Ag2Nb3AsS6 (Amm2) by HSE06 => calculated band-gap energy 0.00 eV
Ti6MoRu (I4/mmm) by r2SCAN => mean imaginary part of the interband dielectric function from 800 to 2500 nm 43
ordered ZrTe0.5Se0.5 (Pmc2_1), (1,1) superlattice by r2SCAN => volume per atom 22.9 Å³ per atom
amorphous Al3O3N, C on O's site by HSE06 (remark: this method failed its lab check in oxides; a learned potential made the glass) => standard deviation of the (0/-2) trap level above E_V among sites 0.50 eV, standard deviation of the (+2/-1) trap level above E_V among sites 0.32 eV